DFT results

- melt-quenched amorphous As50Te40Se10 (at.%): r2SCAN with HSE06's shift (remark: a learned potential made the glass; this method failed a lab check: Tauc gap, between like materials) calculated Tauc gap 0.801 eV
- amorphous Al75Hf25 oxynitride with 12% N: r2SCAN with HSE06's shift (remark: a learned potential made the glass) calculated Tauc gap 4.909 eV, index of refraction at 633 nm 1.863
- amorphous Ge29Sb24Se37Te10: r2SCAN with HSE06's shift (remark: a learned potential made the glass; this method failed a lab check: Tauc gap, between like materials) calculated Tauc gap 0.759 eV
- melt-quenched amorphous Ge27Sb19Se54: r2SCAN with HSE06's shift (remark: a learned potential made the glass; this method failed a lab check: Tauc gap, between like materials) calculated Tauc gap 1.037 eV
- melt-quenched amorphous Ge27Sb22Te51: r2SCAN with HSE06's shift (remark: a learned potential made the glass; this method failed a lab check: Tauc gap, between like materials) calculated Tauc gap 0.495 eV
- melt-quenched amorphous 44.6Ta2O5·20.7Ga2O3·34.7ZrO2: r2SCAN with HSE06's shift (remark: a learned potential made the glass) calculated Tauc gap 4.864 eV, index of refraction at 633 nm 2.063
- melt-quenched amorphous Ge16Si44Te14Se26: r2SCAN with HSE06's shift (remark: a learned potential made the glass; this method failed a lab check: Tauc gap, between like materials) calculated Tauc gap 0.951 eV
- melt-quenched amorphous (ZrO2)0.41(HfO2)0.37(GeO2)0.22: r2SCAN with HSE06's shift (remark: a learned potential made the glass) calculated Tauc gap 5.30 eV, index of refraction at 633 nm 2.068
- melt-quenched amorphous Ge9Si32Se59: r2SCAN with HSE06's shift (remark: a learned potential made the glass; this method failed a lab check: Tauc gap, between like materials) calculated Tauc gap 2.053 eV
- melt-quenched amorphous Ge14As12Se74: r2SCAN with HSE06's shift (remark: a learned potential made the glass; this method failed a lab check: Tauc gap, between like materials) calculated Tauc gap 1.811 eV
- amorphous Si50Al38B12 oxynitride with 14% N: r2SCAN with HSE06's shift (remark: a learned potential made the glass) calculated Tauc gap 5.81 eV, index of refraction at 633 nm 1.623
- amorphous Ta43Hf32Y25 oxide: r2SCAN with HSE06's shift (remark: a learned potential made the glass) calculated Tauc gap 5.006 eV, index of refraction at 633 nm 2.071